Crystal, Symmetry, Case, Theory, Remark, Result
Ba₂AgSi₃, Fddd, "substitutional P on the Si site (P_Si), 16f site at (0.12, 0.47, 0.12), most favorable growth conditions for the defect", r²SCAN with HSE06 band edges, -, defect formation energy at the valence band maximum (q = +1) 0.29 eV; defect formation energy at the valence band maximum (q = 0) 0.45 eV
W₄B₄Se₁₁S, P3̄m1, -, r²SCAN+rVV10, -, enthalpy of formation -0.5 eV per atom
Ag₂NiAu, P4/mmm, at 4.5 gigapascals, TPSS, -, mean Fermi speed 4.773 10⁵ m/s
ScGe₂TaO₆, Amm2, -, HSE06, -, calculated band gap 4.0 eV
Sr₃TiMo₂O₉, C2, -, r²SCAN+U shifted to the HSE06 gap, -, long-wavelength index of refraction 2.62; electronic dielectric constant 6.87; zero-frequency electronic birefringence Δn(0) 0.415; birefringence at a wavelength of 589 nm 1.377; direct absorption edge (α = 1 μm⁻¹) 1.61 eV
"O-Hf-Si glass (16.7 at.% Hf and 16.7 at.% Si, balance O)", -, "substitutional Mn on the Si site (Mn_Si), mean across sites", HSE06, this method missed its lab check; a learned potential made the glass; often inside a band, "vertical trap level above the valence band edge for q = 0 → +1 -0.11 eV; 0 → +1 charge transition level below the conduction band bottom, atoms fixed in the relaxed structure of charge state 0 6.03 eV"
Pd₃PtCu₄, P4/mmm, "P4/mmm ordering, 50% unlike pairs", HSE06, -, mean density of states in a window of roughly ±0.4 eV centred on EF 0.584 states/eV per atom
La₂MnFeSi₄, Amm2, -, r2SCAN, -, "resistivity × MFP, worst axis 104 ×10⁻¹⁶ Ω m²"
HfSnBi, P4/nmm, -, r²SCAN+rVV10, -, "perceptual lightness L* 76; color coordinate a* -1; b* coordinate in CIELAB colour space -1; CIE 1976 a,b chroma 2"
SiS, Cmc21, -, HSE06+SOC, -, intrinsic Seebeck coefficient at 600 K with DOS scattering -239 μV K⁻¹; intrinsic Seebeck coefficient at 900 K with DOS scattering -188 μV K⁻¹
HgAl₂Te₃Se, P1, -, r²SCAN+rVV10, -, effective electron mass at 5° to the [110] direction 0.16 m_e; effective electron mass at 17° to the [11̄0] direction 0.24 m_e; electron effective mass at 16° from the normal to the ab plane 0.30 m_e
Ba₄Zr₃TiO₁₂(100) slab, I4mm, "Ba₄O₄-terminated, with Zr₃TiO₈ beneath, from the bulk band edges", HSE06, -, conduction band minimum below the vacuum level 0.2 eV
BeZn₃S₄, I4̄2m, -, BLYP, -, hole eff. mass (directional harmonic avg.) 0.441 m_e
YbAgGa₂, Pnma, -, r2SCAN, -, calculated band gap 0.0 eV
tetragonal CsAuCl₃ perovskite, -, -, r²SCAN and r²SCAN+rVV10, -, highest LO frequency of the IR-active modes 340 1/cm
Y₂Cu₄ZnSi₃, P4̄m2, -, r2SCAN, -, stiffness coefficient c11 219 GPa; stiffness coefficient c12 45.1 GPa; stiffness coefficient c13 93.5 GPa; stiffness coefficient c33 178 GPa; stiffness coefficient c44 75.7 GPa; stiffness coefficient c66 60.3 GPa